Simulation summary

1. trirutile Cr<sub>2</sub>WO<sub>6</sub>: r2SCAN+U+rVV10 magnetic moment 0.00 μB per atom
2. (110)-oriented monoclinic K<sub>2</sub>PuCl<sub>6</sub> surface (space group C2/m), 11.7 Å thick film: BEEF-vdW magnetic moment 0.44 μB per atom
3. Cs6Te (space group Fd-3m): DFT-r2SCAN magnetic moment 0.00 μB per atom
4. tetragonal Mg<sub>3</sub>Sb<sub>2</sub> (space group I-42d): DFT-r2SCAN magnetic moment 0.00 μB per atom
5. ZrFePt4 (space group F-43m): DFT-PBEsol magnetic moment 0.48 μB per atom
6. cubic Cd<sub>8</sub>Se<sub>7</sub>S (space group F-43m): DFT-HSE06 magnetic moment 0.00 μB per atom
7. hexagonal GdSH (space group P6<sub>3</sub>/mmc): WC magnetic moment 2.33 μB per atom
8. orthorhombic Y<sub>2</sub>ThIr (space group Pnma): DFT-r2SCAN (remark: the magnetic order is undecided) magnetic moment 0.12 μB per atom